Compound	Symmetry	Functional	Remark	Result
NiMn	R3̄m	MEAM (force field)	-	conventional cell volume (hexagonal axes) 70.16 Å³; number of formula units Z 3; volume per atom 11.69 Å³
Sc₅SiSb₄	Cmcm	DFT (r2SCAN)	-	volume of the unit cell (Z = 4) 960.0 Å³
Cu₃V₄O₁₂	Im3̄	r²SCAN+U	-	unit cell volume (Z = 2) 371.6 Å³
Ca₃Ni₂O₆	I4/mmm	DFT (r2SCAN)	-	unit cell volume 257.8 Å³; number of formula units Z 2
RhAsTe	Pca2₁	hybrid DFT (HSE06)	-	cell volume (12 atoms) 233.6 Å³; volume per atom 19.47 Å³
Sn₂AsI	R3̄m	DFT (LDA)	-	unit cell volume (hexagonal axes, Z = 3) 344.2 Å³
NbReSe₂Te₂	P2/m	rev-vdW-DF2	-	volume of the unit cell 137.1 Å³; number of atoms in the cell 6; volume per atom 22.85 Å³
Pb₄SnSeTe₄	I4mm	hybrid DFT (HSE06)	-	cell volume V 667.7 Å³; number of formula units Z 2
Rh2PdAlSi2	Pnma	DFT (r2SCAN)	-	conventional cell volume 345.1 Å³; number of formula units Z 4
B31 NiSi	-	DFT (r2SCAN)	-	unit cell volume (8 atoms) 95.22 Å³; volume per atom 11.90 Å³
SeS2	C2	revPBE+D3(BJ)	doubtful: it relaxed to a cell whose proportions differ from the given one's by over 8%	cell volume V 130.2 Å³; number of formula units Z 2
GeSi₇C₈	C2	DFT (r2SCAN)	-	volume of the unit cell 336.6 Å³; number of atoms in the cell 32
CsRbSnI2Br4	I-4m2	DFT-PBEsol	-	unit cell volume (18 atoms) 670.1 Å³; volume per atom 37.23 Å³
Mg₂ZnBeTe₄	Cm	r²SCAN+rVV10	-	conventional cell volume 466.9 Å³; number of atoms in the cell 16
CsCl-type RhAl	-	optB88-vdW	-	volume of the conventional unit cell 26.98 Å³; number of atoms in the cell 2; volume per atom 13.49 Å³
Yb	Fm-3m	r²SCAN+rVV10	-	unit cell volume 136.0 Å³; number of atoms in the cell 4
RbTl₃Cu₄O₄	Cm	r²SCAN+U	-	unit cell volume (24 atoms) 472.1 Å³
Pr₂MgGeO₆	P2₁/c	hybrid DFT (HSE06)	-	volume of the conventional unit cell 232.2 Å³; number of formula units Z 2; volume per atom 11.61 Å³
TbRh2Ge2	I4/mmm	DFT (r2SCAN)	-	conventional cell volume 174.0 Å³; number of atoms in the cell 10
Ge2In2Te5	P-3m1	r²SCAN+rVV10	-	volume of the conventional unit cell (Z = 1) 263.5 Å³
YbMn2SbO6	P21/c	r²SCAN+U	-	unit cell volume 238.2 Å³; number of formula units Z 2
Al₆P₂As₃Sb	Pmm2	r²SCAN+rVV10	-	cell volume V 274.5 Å³; number of formula units Z 1
In₃GaSe₄	I4̄2m	DFT (r2SCAN)	-	conventional cell volume 435.7 Å³; number of formula units Z 2
HfTi3S2Se4Te2	Cm	r²SCAN+D3(BJ)	-	unit cell volume 568.3 Å³; number of formula units Z 2
B3As2N	P3m1	DFT-PBEsol	-	unit-cell volume 66.70 Å³; number of atoms in the cell 6
CuBi₂CrO₆	C2/m	DFT (r2SCAN)	-	unit-cell volume 243.7 Å³; number of formula units Z 2
Sr₂RhZn	Amm2	SevenNet-l3i5 (machine-learned potential)	-	unit-cell volume (8 atoms) 223.7 Å³
K₅Hg₃F₁₂	P6̄2m	DFT (r2SCAN)	-	cell volume V 352.6 Å³; number of formula units Z 1
BaSn3O4	P-62c	r²SCAN+D3(BJ)-ATM	-	unit cell volume (16 atoms) 306.5 Å³
TaWMo	Fmm2	PET-MAD-S 1.6 (machine-learned potential)	-	cell volume (12 atoms) 197.7 Å³; volume per atom 16.47 Å³
MgTiTaN₃	P6₃mc	DFT (r2SCAN)	-	unit cell volume (Z = 2) 119.9 Å³
RuRhP	F-43m	DFT-PBEsol	-	cell volume V 165.3 Å³; number of formula units Z 4